Simulation summary

formula  symmetry  case  functional  remark  result
BeSeO3·H2O  P212121  Cu_Be center  r2SCAN with HSE06 band edges  -  zero-phonon line for hole capture in charge state -1 3.52 eV; reorganisation energy λ for hole capture by a centre of charge -1 1.13 eV; ⟨ħω⟩ (h⁺ capture, initial q = -1) 80 meV; emission peak energy for radiative hole capture in charge state -1 2.38 eV; emission linewidth at 300 K for hole capture by the -1 charge state 0.74 eV
Li8Nb7O24Ta  R3  F_O center, Wyck. 9b, frac. coords. 0.02 0.67 0.22  HSE06  further charges may be stable  zero-phonon line for hole capture in charge state 0 4.28 eV; reorganisation energy λ for hole capture by a centre of charge 0 0.57 eV; ⟨ħω⟩ (h⁺ capture, initial q = 0) 86 meV; lower bound on the electron–phonon coupling strength (Huang–Rhys S) for hole capture at defect charge 0 6.7; classical nonradiative hole-trapping barrier (defect charge 0 before capture) 5.95 eV; emission peak energy for radiative hole capture in charge state 0 3.70 eV
β-gallium(III) oxide  -  B_Ga center, lattice site 4i, frac. coords [0.09, 0, 0.29]  HSE06  -  zero-phonon transition energy for electron capture by the q = +1 defect 3.43 eV
beta-silicon carbide  -  La_Si center  DD-RSH-CAM  -  zero-phonon line for hole capture in charge state -1 1.54 eV; reorganisation energy λ for hole capture by a centre of charge -1 0.50 eV; ⟨ħω⟩ (h⁺ capture, initial q = -1) 63 meV; lower bound on the electron–phonon coupling strength (Huang–Rhys S) for hole capture at defect charge -1 7.9; classical nonradiative hole-trapping barrier (defect charge -1 before capture) 0.54 eV; emission peak energy for radiative hole capture in charge state -1 1.04 eV
CdSiP2  I-42d  P on Cd's site  r2SCAN with HSE06 band edges  -  zero-phonon line for hole capture in charge state 0 1.02 eV; reorganisation energy λ for hole capture by a centre of charge 0 0.37 eV; ⟨ħω⟩ (h⁺ capture, initial q = 0) 25 meV; lower bound on the electron–phonon coupling strength (Huang–Rhys S) for hole capture at defect charge 0 15.1; classical nonradiative hole-trapping barrier (defect charge 0 before capture) 0.28 eV; emission peak energy for radiative hole capture in charge state 0 0.64 eV
molybdenite (molybdenum disulphide)  P63/mmc  Mo_S center  HSE06  The perfect crystal gains by a distortion that a defect or a carrier set off in another calculation, so it is probably unstable at 0 K, and these numbers are for the undistorted form  zero-phonon transition energy for electron capture by the q = +1 defect 0.95 eV; Franck–Condon relaxation energy on electron trapping by the +1 charge state 0.10 eV; mean phonon energy of the q → q − 1 electron-capture transition with q = +1 27 meV; lower-bound Huang-Rhys factor for capture of an electron by the defect with charge +1 3.9; classical NMP barrier (e⁻ capture, initial charge state +1) 1.74 eV; luminescence peak if a centre of charge +1 captures an electron radiatively 0.85 eV
monoclinic tungsten(VI) oxide  P21/c  S_O center, Wyckoff 4e, x = 0.22, y = 0.04, z = 0.51  r2SCAN with HSE06 band edges  further charges may be stable  zero-phonon line for hole capture in charge state 0 1.97 eV; reorganisation energy λ for hole capture by a centre of charge 0 1.06 eV; ⟨ħω⟩ (h⁺ capture, initial q = 0) 56 meV; lower bound on the electron–phonon coupling strength (Huang–Rhys S) for hole capture at defect charge 0 18.9; classical nonradiative hole-trapping barrier (defect charge 0 before capture) 0.19 eV; emission peak energy for radiative hole capture in charge state 0 0.91 eV
rock salt magnesium selenide  Fm-3m  N_Se center  r2SCAN with HSE06 band edges  further charges may be stable  zero-phonon transition energy for electron capture by the q = 0 defect 2.14 eV
CaWO4 (calcium tungstate)  I41/a  La_Ca center  r2SCAN with HSE06 band edges  further charges may be stable  zero-phonon line for hole capture in charge state 0 4.46 eV; reorganisation energy λ for hole capture by a centre of charge 0 0.98 eV; ⟨ħω⟩ (h⁺ capture, initial q = 0) 85 meV; lower bound on the electron–phonon coupling strength (Huang–Rhys S) for hole capture at defect charge 0 11.5; classical nonradiative hole-trapping barrier (defect charge 0 before capture) 3.09 eV; emission peak energy for radiative hole capture in charge state 0 3.48 eV
Mg4Te3S  Pmn21  N on S's site  r2SCAN+rVV10 with HSE06 band edges  further charges may be stable  zero-phonon transition energy for electron capture by the q = 0 defect 2.57 eV; Franck–Condon relaxation energy on electron trapping by the 0 charge state 0.86 eV; mean phonon energy of the q → q − 1 electron-capture transition with q = 0 19 meV; lower-bound Huang-Rhys factor for capture of an electron by the defect with charge 0 44.6; classical NMP barrier (e⁻ capture, initial charge state 0) 0.85 eV; luminescence peak if a centre of charge 0 captures an electron radiatively 1.71 eV
Ag2BiSbSe4  Imma  Te on Sb's site  r2SCAN with HSE06 band edges  further charges may be stable  zero-phonon line for hole capture in charge state 0 0.41 eV; reorganisation energy λ for hole capture by a centre of charge 0 0.15 eV; ⟨ħω⟩ (h⁺ capture, initial q = 0) 12 meV; lower bound on the electron–phonon coupling strength (Huang–Rhys S) for hole capture at defect charge 0 12.9; classical nonradiative hole-trapping barrier (defect charge 0 before capture) 0.11 eV; emission peak energy for radiative hole capture in charge state 0 0.26 eV
Y4Al2O9  P21/c  O vacancy, site 4e at 0.08 0.51 0.39  r2SCAN with HSE06 band edges  further charges may be stable  zero-phonon line for hole capture in charge state +1 3.53 eV; ⟨ħω⟩ (h⁺ capture, initial q = +1) 46 meV; emission peak energy for radiative hole capture in charge state +1 2.25 eV
Mg3WN4  Pmn21  N on W's site  r2SCAN with HSE06 band edges  -  zero-phonon line for hole capture in charge state -1 2.61 eV; reorganisation energy λ for hole capture by a centre of charge -1 0.75 eV; ⟨ħω⟩ (h⁺ capture, initial q = -1) 60 meV; lower bound on the electron–phonon coupling strength (Huang–Rhys S) for hole capture at defect charge -1 12.4; classical nonradiative hole-trapping barrier (defect charge -1 before capture) 1.16 eV; emission peak energy for radiative hole capture in charge state -1 1.87 eV
AlNbO8Sr4  P21/c  Li_Sr center, Wyckoff 4e, x = 0.21, y = 0.22, z = 0.55  r2SCAN with HSE06 band edges  further charges may be stable  zero-phonon transition energy for electron capture by the q = 0 defect 3.33 eV; Franck–Condon relaxation energy on electron trapping by the 0 charge state 1.20 eV; mean phonon energy of the q → q − 1 electron-capture transition with q = 0 60 meV; lower-bound Huang-Rhys factor for capture of an electron by the defect with charge 0 20.1; classical NMP barrier (e⁻ capture, initial charge state 0) 0.95 eV; luminescence peak if a centre of charge 0 captures an electron radiatively 2.13 eV
2H-WSe2  P63/mmc  interstitial P  DD-RSH-CAM  -  zero-phonon transition energy for electron capture by the q = 0 defect 1.07 eV; Franck–Condon relaxation energy on electron trapping by the 0 charge state 0.07 eV; luminescence peak if a centre of charge 0 captures an electron radiatively 1.00 eV; emission FWHM at 300 K for electron capture in charge state 0 0.14 eV
BiScTe3  R3m  Te_Bi center  r2SCAN+rVV10 with HSE06 band edges  further charges may be stable  zero-phonon line for hole capture in charge state -2 0.65 eV; reorganisation energy λ for hole capture by a centre of charge -2 0.33 eV; ⟨ħω⟩ (h⁺ capture, initial q = -2) 9 meV; lower bound on the electron–phonon coupling strength (Huang–Rhys S) for hole capture at defect charge -2 37.1; classical nonradiative hole-trapping barrier (defect charge -2 before capture) 0.07 eV; emission peak energy for radiative hole capture in charge state -2 0.32 eV
pyrope (Al2Mg3O12Si3)  -  Li_Mg center  r2SCAN with HSE06 band edges  further charges may be stable  zero-phonon transition energy for electron capture by the q = 0 defect 5.40 eV; Franck–Condon relaxation energy on electron trapping by the 0 charge state 1.82 eV; mean phonon energy of the q → q − 1 electron-capture transition with q = 0 73 meV; lower-bound Huang-Rhys factor for capture of an electron by the defect with charge 0 24.9; classical NMP barrier (e⁻ capture, initial charge state 0) 1.77 eV; luminescence peak if a centre of charge 0 captures an electron radiatively 3.58 eV
KLaTe2  R-3m  K_La center  r2SCAN+rVV10 with HSE06 band edges  further charges may be stable  zero-phonon transition energy for electron capture by the q = -1 defect 1.52 eV; Franck–Condon relaxation energy on electron trapping by the -1 charge state 0.35 eV; mean phonon energy of the q → q − 1 electron-capture transition with q = -1 15 meV; lower-bound Huang-Rhys factor for capture of an electron by the defect with charge -1 22.9; classical NMP barrier (e⁻ capture, initial charge state -1) 0.99 eV; luminescence peak if a centre of charge -1 captures an electron radiatively 1.17 eV
HoAsO4 (holmium arsenate)  I41/amd  Va_As center  r2SCAN with HSE06 band edges  -  zero-phonon line for hole capture in charge state 0 3.13 eV; reorganisation energy λ for hole capture by a centre of charge 0 2.14 eV; emission peak energy for radiative hole capture in charge state 0 0.99 eV; emission linewidth at 300 K for hole capture by the 0 charge state 0.85 eV
Li2HfF6 (lithium hexafluorohafnate)  P-31m  Va_Li center  r2SCAN with HSE06 band edges  -  zero-phonon transition energy for electron capture by the q = 0 defect 8.55 eV; Franck–Condon relaxation energy on electron trapping by the 0 charge state 2.78 eV; mean phonon energy of the q → q − 1 electron-capture transition with q = 0 54 meV; lower-bound Huang-Rhys factor for capture of an electron by the defect with charge 0 51.3; classical NMP barrier (e⁻ capture, initial charge state 0) 2.99 eV; luminescence peak if a centre of charge 0 captures an electron radiatively 5.77 eV
TeO2  C2/c  interstitial H  r2SCAN+rVV10 with HSE06 band edges  -  zero-phonon line for hole capture in charge state 0 2.63 eV; reorganisation energy λ for hole capture by a centre of charge 0 1.39 eV; ⟨ħω⟩ (h⁺ capture, initial q = 0) 44 meV; lower bound on the electron–phonon coupling strength (Huang–Rhys S) for hole capture at defect charge 0 31.8; classical nonradiative hole-trapping barrier (defect charge 0 before capture) 0.28 eV; emission peak energy for radiative hole capture in charge state 0 1.24 eV
Al7BN8  Cm  Ta_Al center, Wyck. 4b, frac. coords. 0.34 0.24 0.17  r2SCAN with HSE06 band edges  -  zero-phonon line for hole capture in charge state +1 3.23 eV; ⟨ħω⟩ (h⁺ capture, initial q = +1) 85 meV
ε-silver vanadium oxide  -  Va_O center, lattice site 4i, frac. coords [0.18, 0, 0.02]  r2SCAN with HSE06 band edges  further charges may be stable  zero-phonon line for hole capture in charge state +1 1.49 eV; reorganisation energy λ for hole capture by a centre of charge +1 0.45 eV; ⟨ħω⟩ (h⁺ capture, initial q = +1) 78 meV; lower bound on the electron–phonon coupling strength (Huang–Rhys S) for hole capture at defect charge +1 5.8; classical nonradiative hole-trapping barrier (defect charge +1 before capture) 0.59 eV; emission peak energy for radiative hole capture in charge state +1 1.03 eV
Ba3HfF10  Cmcm  interstitial Ba  r2SCAN with HSE06 band edges  further charges may be stable  zero-phonon line for hole capture in charge state +1 6.58 eV; reorganisation energy λ for hole capture by a centre of charge +1 1.11 eV; ⟨ħω⟩ (h⁺ capture, initial q = +1) 47 meV; lower bound on the electron–phonon coupling strength (Huang–Rhys S) for hole capture at defect charge +1 23.9; classical nonradiative hole-trapping barrier (defect charge +1 before capture) 6.71 eV; emission peak energy for radiative hole capture in charge state +1 5.47 eV